Calculated properties

With PBEsol, we obtain for hexagonal WMo3N4 in P-6m2, hexagonal a volume of the unit cell of 78.82 Å³ and a number of formula units Z of 1.
With r2SCAN, we obtain for wurtzite CdTe in P63mc a volume of the unit cell of 141.2 Å³ and a number of formula units Z of 2.
With MACE-MPA-0 (machine-learned potential), we obtain for CdMg2HgSTe3 in Pmm2 a volume of the unit cell (8 atoms) of 265.1 Å³ and a volume per atom of 33.14 Å³.
Calculations on tetragonal Sm4Co4Si5As2 in I4/mmm, tetragonal with PBE yield a volume of the unit cell (60 atoms) of 1004 Å³.
Calculations on monoclinic TaNbMo10 in C2/m, monoclinic with HSE06 yield a volume of the unit cell of 378.3 Å³ and a number of formula units Z of 2.
With r2SCAN, we obtain for orthorhombic MoNiP in Pnma, orthorhombic a volume of the unit cell (12 atoms) of 145.8 Å³.
With r2SCAN, we obtain for V12Sn3As in Pmmm a volume of the unit cell of 235.0 Å³, a number of atoms in the cell of 16 and a volume per atom of 14.69 Å³.
With r2SCAN, we obtain for trigonal SrCa2Te3 in P-3m1, trigonal a volume of the unit cell of 205.7 Å³, a number of atoms in the cell of 6 and a volume per atom of 34.28 Å³.
With LDA, we obtain for K2HfWF12 in Cmmm a volume of the unit cell (32 atoms) of 502.1 Å³.
Calculations on CoNi3 in I4/mmm with r²SCAN+rVV10 yield a volume of the unit cell (8 atoms) of 83.49 Å³.
With r²SCAN+U+rVV10, we obtain for RbFeCl3 in Cmmm a volume of the unit cell of 242.1 Å³, a number of formula units Z of 2 and a volume per atom of 24.21 Å³.
With r2SCAN, we obtain for hexagonal Ti6FeSb2 in P-62m, hexagonal a volume of the unit cell (Z = 1) of 156.7 Å³.